Task: estimate the PET-OMat-S (machine-learned potential) result for Sr2MnSeO6 (I4/m, no. 87) (remark: not the ground state).
Answer: cell volume V 250.0 Å³ and number of atoms in the cell 20

Q: What does r²SCAN give for CaPtZn (Pnma, no. 62)?
A: The unit-cell volume (12 atoms) is 235.7 Å³.

Task: estimate the r²SCAN+rVV10 result for La2Pu3 (I4/mmm, no. 139).
Answer: unit cell volume (Z = 2) 276.5 Å³

Q: What does rVV10 give for WOCl4 (I4, no. 79)?
A: The unit-cell volume is 277.7 Å³ and the number of atoms in the cell is 12.